Computed values

PdTe₄ [Pmna]; r²SCAN+rVV10; EFG Vzz (Pd): -1.91 ×10²¹ V/m²; quadrupole asymmetry parameter for palladium: 0.06; absolute value of eQV_zz/h at the palladium nucleus: 30.5 MHz; max. NQR freq. (Pd): 9.15 MHz
K₂CdSiSe₄ [I4̄2m]; PET-OMAD-S (machine-learned potential); bulk modulus B: 24 GPa